Calculated properties

formula, space group, functional, result
monoclinic lithium iridate (Li₂IrO₃), "C2/m, No. 12", vdW-DF-cx, unit cell volume 309.9 Å³; number of atoms in the cell 24
monoclinic TaZr₃Se₈, "P2/m, No. 10", PBE+D3(BJ), unit cell volume (12 atoms) 278.6 Å³
Hf3Zn2CdGa6, C2/m, r2SCAN, unit cell volume (24 atoms) 402.7 Å³
rhombohedral ordered HgS₀.₈Se₀.₂, "R3m, No. 160", PBEsol, unit cell volume (hexagonal axes) 785.5 Å³; number of atoms in the cell 30
orthorhombic AlOs₂Tb₂, "Immm, No. 71", r2SCAN, unit cell volume 205.7 Å³; number of formula units Z 2; volume per atom 20.57 Å³
MoSi3C4, P3m1, PET-OMAD-S (machine-learned potential), unit cell volume 174.2 Å³; number of formula units Z 2; volume per atom 10.89 Å³
orthorhombic ThSrTl₂Cl₈, "Pmmm, No. 47", r²SCAN+rVV10, unit cell volume 355.2 Å³; number of atoms in the cell 12
tetragonal Sn₃Au, "P4/mmm, No. 123", PBE, unit cell volume 109.6 Å³; number of formula units Z 1
orthorhombic VAl₃Fe₆Si₂, "Cmmm, No. 65", HISS, unit cell volume 255.0 Å³; number of formula units Z 2
tetragonal Cd₂Mg₅O₇, "I4/mmm, No. 139", PBE, unit cell volume (28 atoms) 309.4 Å³
tetragonal ZrHfSr₃O₇, "I4mm, No. 107", MACE-MPA-0 (machine-learned potential), unit cell volume 365.1 Å³; number of formula units Z 2
hexagonal NbSiC₂, "P6₃mc, No. 186", PBE, unit cell volume 99.36 Å³; number of atoms in the cell 8
tetragonal MoFeO₄F, "P4/nmm, No. 129", r²SCAN+U, unit cell volume 189.8 Å³; number of atoms in the cell 14
Ti2Ir2BiSb, P-4m2, PET-OMAD-S (machine-learned potential), unit cell volume 117.5 Å³; number of atoms in the cell 6
orthorhombic Zr₂PbSnO₆, "Pmm2, No. 25", LDA, unit cell volume (Z = 1) 139.7 Å³
tetragonal ordered Nb₂Se₀.₅S₀.₅, "P4mm, No. 99", r²SCAN+rVV10, unit cell volume (6 atoms) 108.2 Å³
cubic Mg₃₁NaGe₁₆, "I4̄3m, No. 217", r2SCAN, unit cell volume (Z = 2) 2079 Å³
CaGaSiH, P3m1, TPSS, unit cell volume (Z = 1) 68.00 Å³
MgMn2Rh4Hg2H, I4/mmm, r2SCAN, unit cell volume (Z = 2) 290.8 Å³
triclinic NbBiSe₄, "P1̄, No. 2", r²SCAN+rVV10, unit cell volume (12 atoms) 322.8 Å³; volume per atom 26.90 Å³
hexagonal NbTiSi, "P6̄2m, No. 189", r²SCAN+D3(BJ), unit cell volume (9 atoms) 140.2 Å³
tetragonal Y₄SbS₃, "I4/mmm, No. 139", PET-MAD-S 1.6 (machine-learned potential), unit cell volume 374.9 Å³; number of atoms in the cell 16; volume per atom 23.43 Å³
ceria (cerium(IV) oxide), -, MS2, unit cell volume (12 atoms) 158.7 Å³
α-lead(II) orthovanadate, -, r2SCAN, unit cell volume (26 atoms) 396.3 Å³